Task: estimate the LDA result for beta-antimony(III) telluride.
Answer: volume of the unit cell 621.6 Å³ and number of formula units Z 4

Task: estimate the r²SCAN+rVV10 result for SnSi3 (P-4m2).
Answer: volume of the unit cell 93.28 Å³ and number of formula units Z 1

Task: estimate the PW91 result for MgZnO2 (P3m1, No. 156).
Answer: volume of the unit cell 98.45 Å³ and number of formula units Z 2

Task: estimate the r2SCAN result for Sr2Pt2ZnAl (Ibam).
Answer: volume of the unit cell 555.6 Å³ and number of atoms in the cell 24

Q: What does SevenNet-0 (machine-learned potential) give for IrAg2Zn8 (Immm, No. 71) (remark: doubtful: it relaxed to a cell whose proportions differ from the given one's by over 8%)?
A: The volume of the unit cell (Z = 2) is 341.2 Å³.

Q: What does PET-MAD-S 1.6 (machine-learned potential) give for ordered ZnS0.5Se0.5 (P3m1, No. 156)?
A: The volume of the unit cell (4 atoms) is 84.73 Å³.

Q: What does r2SCAN give for CaEu2O3 (C2/c, No. 15)?
A: The volume of the unit cell is 369.6 Å³ and the number of formula units Z is 4.

Task: estimate the r2SCAN result for GdTi4C2O4 (Cmcm).
Answer: volume of the unit cell 470.4 Å³, number of atoms in the cell 44 and volume per atom 10.69 Å³

Task: estimate the r²SCAN+rVV10 result for VMnNi6 (Fm-3m, No. 225).
Answer: volume of the unit cell 350.4 Å³ and number of formula units Z 4

Q: What does r²SCAN+rVV10 give for CaTlBi2 (P4/mmm, No. 123)?
A: The volume of the unit cell (Z = 1) is 119.0 Å³.

Q: What does MS-B86bl give for Ru3Ga (P6_3/mmc, No. 194)?
A: The volume of the unit cell (Z = 2) is 109.6 Å³.

Q: What does r2SCAN give for TiWIr6 (P4/mmm)?
A: The volume of the unit cell (Z = 1) is 115.0 Å³ and the volume per atom is 14.37 Å³.

Task: estimate the GFN1-xTB (tight binding) result for Ga4P3Bi (P-43m, No. 215).
Answer: volume of the unit cell 206.6 Å³ and number of atoms in the cell 8

Q: What does r2SCAN give for K4OBr2 (I4/mmm, No. 139)?
A: The volume of the unit cell (14 atoms) is 438.9 Å³.

Task: estimate the LDA result for YPdAu2 (Pmmn, No. 59).
Answer: volume of the unit cell 141.7 Å³ and number of formula units Z 2

Task: estimate the r2SCAN result for Ti3NiPd3As4 (Pm).
Answer: volume of the unit cell 177.6 Å³, number of atoms in the cell 11 and volume per atom 16.15 Å³